First-principles data

Crystal & Space group & Method & Distance to the convex hull [meV/atom] & Cohesive energy per atom [eV/atom] & Electronic density of states at the Fermi level N(EF) [per eV per atom] & Unenhanced Sommerfeld coefficient γ [mJ/(mol K²)] & Calculated density [g/cm³] & Spin-orbit-corrected formation energy per atom [eV/atom] \\
\hline
tetragonal Pd3 Pt1 Si4 Y2 & P-4m2 & r2SCAN & 61 & 5.46 & 0.42 & 10.0 & 7.83 & -0.967 \\